Crystal & Space group & System & Functional & Result \\
\hline
Pt2Al3 & P-3m1, No. 164 & -0.5% uniaxial strain along [0001] & MACE-MPA-0 (machine-learned potential) & strain energy E_s 0.266 meV atom⁻¹; applied uniaxial stress (σ > 0 for tension) -1.043 GPa \\
vacancy-ordered double perovskite Cs2SnCl6 & - & +1% biaxial strain in the (001) plane & r2SCAN meta-GGA & strain energy E_s 0.142 meV atom⁻¹; half-trace of the in-plane stress tensor (compression negative) 0.182 GPa \\
InGa2As2Sb & I-4m2, No. 119 & +3.6% shear strain between [110] and [001] & r2SCAN meta-GGA & strain energy E_s 4.864 meV atom⁻¹; shearing stress 1.618 GPa \\
ε-Ti2N & - & +1.2% biaxial strain in the (001) plane & GFN1-xTB (tight binding) & strain energy E_s 3.212 meV atom⁻¹; half-trace of the in-plane stress tensor (compression negative) 3.129 GPa \\